Calculations on Na₂AuBi (space group Cmcm, orthorhombic) with r2SCAN + spin-orbit coupling (remark: The undoped crystal's own electrons and holes change the coefficient by 10 μV/K or more up to 10¹⁸ per cm³ at 300 K, up to 10¹⁹ at 600 K and up to 10²⁰ at 900 K, and the second set's often at heavier doping and lower temperature too. Those values hang on the gap, and on giving electrons and holes the same relaxation time. r2SCAN usually makes a gap too narrow. HSE06 gives these bands a gap of 0.39 eV) yield an undoped thermopower S at 300 K with relaxation time inversely proportional to the DOS of -76 uV/K, an undoped thermopower S at 600 K with relaxation time inversely proportional to the DOS of -94 uV/K and an undoped thermopower S at 900 K with relaxation time inversely proportional to the DOS of -86 uV/K. Calculations on YNi₂Ga₅ (space group Immm, orthorhombic) with DFT-r2SCAN yield a bulk elastic modulus of 108 GPa. With DFT-r2SCAN, we obtain for a neutral Sc vacancy (site 1 of 2) in Sc2SbTe (space group R3m) (28-atom cell) a mean outward displacement of first-shell atoms from the defect site of 0.008 Å and a maximum displacement of a host atom from its unrelaxed position of 0.113 Å. With r2SCAN+rVV10, we obtain for Cs6AuBr2Cl3 (space group C2/m) a conduction-band effective mass along b of 0.56 m_0, a c-axis electron effective mass of 0.68 m_0 and a conduction-band effective mass along the bc-plane normal of 12 m_0. With r2SCAN+rVV10, we obtain for CsPdCl₃ (space group Ibam, orthorhombic) an atomic volume of 29.8 Å³/atom. With DFT-r2SCAN, we obtain for substitutional Ge on the Sn site in BaAu₂AlSn (space group Cmme, orthorhombic) (1 out of 6) a substitution energy E_sub of 0.45 eV. Calculations on MgMn3F8 (space group Pm-3m) with r2SCAN+U shifted to the HSE06 gap yield a direct optical absorption onset E_onset at 10 μm⁻¹ of 7.78 eV, a coefficient of direct absorption for 589 nm light of 0.00 per μm and an ideal solar conversion efficiency of a 0.5 micron thick PV cell without phonon-assisted absorption of 0.0 %. With DFT-r2SCAN, we obtain for Al diffusing interstitially in zinc-blende boron nitride (space group F4̄3m, cubic) (3+ charge state) an Em (3D) of 2.57 eV. With DFT (LDA), we obtain for an atomically thin sheet of BSe (boron monoselenide) (space group R3̄m, rhombohedral) (2L) a cleaving energy of 0.13 J m⁻². With DFT-r2SCAN, we obtain for RhPdPt₄ (space group Fddd, orthorhombic) a magnetic moment per atom of 0.42 μ_B/atom. With DFT-r2SCAN, we obtain for layered LiRhO₂ a conduction-band density-of-states effective mass of 4.1 m_0, an effective conduction band density of states (300 K) of 2.1e+20 cm⁻³, an energy of the next conduction band above the lowest one of 0.76 eV, a hole effective mass mh* of 3.8 m_0, a valence band DOS mass of 12 m_0 and a NV (300 K) of 1e+21 cm⁻³. With vdW-DF-cx, we obtain for a film, in (010) orientation, of LaCo₂Zn₅ (with a thickness of about 7 Å, orientation given in the ordered crystal's own axes) (remark: doubtful) a DOS near EF (about ±0.2 eV) of 0.596 states/eV per atom. Calculations on Mg2ZnF6 (space group P-3m1) with DFT-r2SCAN yield a bulk elastic modulus of 79 GPa. With DFT-PBEsol, we obtain for ZnPtSb (space group F4̄3m, cubic) an atomic volume of 19.5 Å³/atom. Calculations on an atomically thin sheet of FeGeOSe (space group Pca2₁, orthorhombic) (1-layer-thick film) with DFT-HSE06 (remark: not the ground state) yield a magnetic moment per atom of 1.00 μ_B/atom. Calculations on HgCo(SeCN)₄ (cobalt mercury tetraselenocyanate) (space group I4̄, tetragonal) with DFT-r2SCAN yield a mean Bader charge on mercury atoms of 0.46 e, a mean Bader charge on cobalt atoms of 1.43 e, a mean Bader charge on carbon atoms of 0.78 e, a mean Bader charge on nitrogen atoms of -1.42 e and a mean Bader charge on selenium atoms of 0.16 e. Calculations on Mn₃O₅(OH) (space group Cm, monoclinic) with DFT-r2SCAN yield a site magnetic moment (max.) of 3.11 μB, a spontaneous magnetization of 0.51 T and an energy of the lowest non-ferromagnetic order relative to the ferromagnetic state of -25 meV per magnetic atom. With r2SCAN+rVV10, we obtain for Pm3̄m ZrRu(100) grown on P4₂/mbc PdSe(001) (remark: this method failed a lab check: work of separation) a work of separation of 3.76 J m⁻². With DFT-r2SCAN, we obtain for Ra₂YbSnO₆ (space group Fm3̄m, cubic) a Sn–O nearest-neighbor distance of 2.08 Å, an Yb–O nearest-neighbor distance of 2.17 Å and a Ra–O nearest-neighbor distance of 3.01 Å. Calculations on GdH2Cl (space group R-3m) with r2SCAN+rVV10 yield an energy above the convex hull of 0.0 meV/atom, a cohesive energy of 3.98 eV per atom and a D_calc of 5.45 g cm⁻³. Calculations on AgZn2AlS3O (space group Cm) with DFT-r2SCAN yield a static dielectric constant κ of 9.0. With DFT-r2SCAN, we obtain for Ni5Rh5Ir2 (space group C2/m) a formation enthalpy of 0.03 eV per atom. With DFT-r2SCAN, we obtain for Y₆BiAs₂P₃ (space group C2/m, monoclinic) a magnitude of the As quadrupole coupling constant of 5.41 MHz and a highest-frequency As NQR line of 2.71 MHz. Calculations on NaLi₂BiCl₆ (space group R3, rhombohedral) with DFT-HSE06 yield a computed minimum direct band gap of 5.010 eV.